Sn4S6SeTe (P3m1) by HSE06 => D(E) averaged from about 0.4 eV below to about 0.4 eV above E<sub>F</sub> 0.101 states/eV per atom
Ca4PtO6 (R-3c) by r2SCAN => frequency of the strongest IR mode 406 cm⁻¹, I<sub>IR</sub> of the strongest band 1314 km/mol, ΣI_IR 7079 km/mol, maximum polar-mode LO frequency ω<sub>LO</sub> 647 cm⁻¹
LaTiAs (P4/nmm) by r2SCAN => average Bader charge of La 1.07 e, average Bader charge of Ti 0.84 e, average Bader charge of As -1.88 e
Ta<sub>3</sub>MoSe<sub>8</sub> (Imm2) by r2SCAN+rVV10 => D(E) averaged from about 0.4 eV below to about 0.4 eV above E<sub>F</sub> 0.557 states/eV per atom
Sr<sub>2</sub>Mg<sub>2</sub>Sb<sub>3</sub> (C2/m) by r2SCAN+rVV10 => calculated energy gap 0.5 eV
La4BiTe2Se (P2/m) by r2SCAN+rVV10 => D(E<sub>F</sub>) with spin-orbit interaction 0.52 per eV per atom
Pd<sub>12</sub>CuIn<sub>3</sub> (P4/mmm) by r2SCAN => density of states at the Fermi level 0.67 per eV per atom
Ta2Rh3Ge (P63/mmc) by r2SCAN => formation energy per atom -0.4 eV atom⁻¹
Ca2AsP (P3m1) by r2SCAN+rVV10 => convex hull distance ΔE<sub>hull</sub> 38 meV/atom, cohesive energy E<sub>c</sub> 4.01 eV atom⁻¹, theoretical density 3.10 g/cm^3
orthorhombic NiSi(011) on a cubic CuCl(110) substrate by r2SCAN+rVV10 (remark: this method failed a lab check: work of separation) => interfacial work of separation 1.31 J/m²
Sr4BiV6MoO22 (P1) by r2SCAN => shear modulus of elasticity 36 GPa, elastic modulus 93 GPa
Ag2HgGeTe4 (Pmn21) by r2SCAN+rVV10 => average volume per atom 32 Å³ per atom
YAsO2F2 (P-4m2) by PBEsol => softest optical mode frequency at q = 0 (negative if unstable) -271.9 cm⁻¹, strong-absorption onset (α = 10 μm⁻¹) 2.887 eV, R at 589 nm 20.69 %, refractive index at 589 nm 2.669, imaginary refractive index (589 nm) 0.000, refractive index at 193 nm 2.420
C<sub>16</sub>H<sub>32</sub>CoN<sub>6</sub>O<sub>14</sub> (P-1) by HSE06 => calculated energy gap 3.9 eV
trilithium hexafluorogallate (Pna2<sub>1</sub>) by r2SCAN => C<sub>11</sub> 91.0 GPa, C<sub>12</sub> 41.5 GPa, C<sub>13</sub> 33.7 GPa, C<sub>22</sub> 116 GPa, C<sub>23</sub> 45.8 GPa, C<sub>33</sub> 135 GPa
HfTi2O6 (C2/m) by r2SCAN => energy offset between the first and second valence bands 0.20 eV
LiCe3(PO4)4 (P1) by r2SCAN+U => average Bader volume of Li 3.7 Å³, average Bader volume of Ce 15.5 Å³, average Bader volume of P 2.8 Å³, average Bader volume of O 14.9 Å³
ScRhSn (P-62m) by r2SCAN => color coordinate L* 76, redness (a*) -2, CIELAB b* (+ yellow, − blue) 3, CIELAB chroma C* 3
Ca2BiO2(AsO4) (Cmc21) by r2SCAN => maximum Pockels coefficient r<sub>max</sub> 1.21 pm/V, largest EO figure of merit n³r 7.46 pm/V, maximum electro-optic figure of merit n³r/ε (ε along the field) 0.50 pm/V
TbSF (P4/nmm) by r2SCAN => electron band mass 0.39 m0
Ba<sub>6</sub>RhTe<sub>2</sub>I<sub>3</sub> (C2/m) by r2SCAN+rVV10 => number of electrons in occupied 5p states per Te atom 5.4, centroid of the occupied Te 5p PDOS (E<sub>F</sub> = 0) -3.49 eV, number of electrons in occupied 5p states per I atom 5.7, centroid of the occupied I 5p PDOS (E<sub>F</sub> = 0) -5.35 eV
CuZrTiO<sub>5</sub> (P2<sub>1</sub>2<sub>1</sub>2<sub>1</sub>) by r2SCAN => vibrational free energy at 50 K 68 meV/atom, vibrational free energy at 100 K 67 meV/atom, vibrational free energy at 200 K 59 meV/atom, vibrational free energy at 298 K 44 meV/atom, vibrational free energy at 600 K -39 meV/atom, vibrational free energy at 1000 K -204 meV/atom
Mo<sub>4</sub>Ni<sub>2</sub>C (Fd-3m) by r2SCAN => density of states at the Fermi level 0.66 per eV per atom
Ti2RuCu (P4/mmm) by r2SCAN => average Bader charge of Ti 1.36 e, average Bader charge of Ru -1.57 e, average Bader charge of Cu -1.16 e